Computed values

B2 NdCd(100)/hexagonal GaN(11-20) interface
functional: r2SCAN+rVV10 with HSE06 band edges
remark: this method failed a lab check: a barrier's change between two metals on one substrate; 4f levels left out
n-type SBH: 1.41 eV
p-type SBH: 1.79 eV

V/BeTe(001) contact
functional: r2SCAN with HSE06 band edges
remark: this method failed a lab check: a barrier's change between two contacts on one III–V crystal; this method failed a lab check: a barrier's change between two nitrides or other such compounds on Si or Ge
n-type SBH: 2.11 eV
p-type SBH: 0.30 eV